Simulation summary

Q: What does r²SCAN+rVV10 give for Hf2AsTe2 [R-3m]?
A: The layer strain when freed is 0.0 %, the layer spacing in the crystal is 9.91 Å and the shortest contact between layers is 3.98 Å.

Q: What does MACE-MPA-0 (machine-learned potential) give for the (010) facet of CrCo5 [Amm2] (4.9 Å film)?
A: The surface energy is 2.60 J/m².

Task: estimate the r²SCAN with HSE06 band edges result for interstitial H in YScO3 [P63cm] (in the growth that favours it most) (remark: further charges may be stable).
Answer: formation energy with Fermi level in mid gap 0.73 eV

Q: What does DSH give for RbAgSc2S4 [P-6m2] (on the lattice of RbKSc2S4)?
A: The calculated smallest direct gap is 3.512 eV.

Q: What does r²SCAN with HSE06 band edges give for neodymium-site hafnium in neodymium(III) iodate (Nd(IO3)3) [P21/c] (in equilibrium with the phases into which the crystal would decompose)?
A: The formation energy with Fermi level at valence band top (charge 0) is 3.15 eV and the formation energy with Fermi level at valence band top (charge -1) is 5.83 eV.

Q: What does r²SCAN+rVV10 give for BaO(100) [Fm-3m] deposited on PtO2(110) [Pnnm]?
A: The work of separation is 1.52 J/m², the shortest distance across is 1.99 Å and the interface dipole is -4.10 eV.

Q: What does r²SCAN give for ScPdZnGa [F-43m]?
A: The volume is 15.7 Å³ per atom.

Q: What does SevenNet-l3i5 (machine-learned potential) give for WZr2TiN4 [Pmm2]?
A: The lowest optical phonon at the zone centre (negative if imaginary) is 110.4 cm⁻¹.